First-principles data

formula & symmetry & theory & result \\
\hline
Y5ScAu6 & Immm & r²SCAN & distance to the convex hull 43 meV/atom; atomisation energy per atom 4.66 eV atom⁻¹; electronic DOS g(EF) 0.53 per eV per atom; γ_band 15.1 mJ/(mol K²); mass density 10.32 g/cm³; energy of formation including the spin-orbit interaction -0.929 eV atom⁻¹ \\
Ca3Au6Zn5 & Pmmn & r²SCAN & distance to the convex hull 18 meV/atom; atomisation energy per atom 2.99 eV atom⁻¹; electronic DOS g(EF) 0.38 per eV per atom; γ_band 12.6 mJ/(mol K²); mass density 9.99 g/cm³; energy of formation including the spin-orbit interaction -0.567 eV atom⁻¹ \\
Zr5Co2Ir & I4/mcm & r²SCAN & distance to the convex hull 66 meV/atom; atomisation energy per atom 6.01 eV atom⁻¹; electronic DOS g(EF) 0.88 per eV per atom; γ_band 16.56 mJ/(mol K²); mass density 8.64 g/cm³; energy of formation including the spin-orbit interaction -0.384 eV atom⁻¹ \\
Ba2Pd4Al3 & Cmce & r²SCAN & distance to the convex hull 142 meV/atom; atomisation energy per atom 4.10 eV atom⁻¹; electronic DOS g(EF) 0.45 per eV per atom; γ_band 9.63 mJ/(mol K²); mass density 6.90 g/cm³ \\